Task: estimate the r2SCAN+U+rVV10 result for Cs3Zn2W2Cl13 (Cm, #8).
Answer: unit cell volume (Z = 2) 1099 Å³ and volume per atom 27.47 Å³

Task: estimate the PET-OMat-S (machine-learned potential) result for CaGa (Cmcm, #63).
Answer: unit cell volume (Z = 4) 210.3 Å³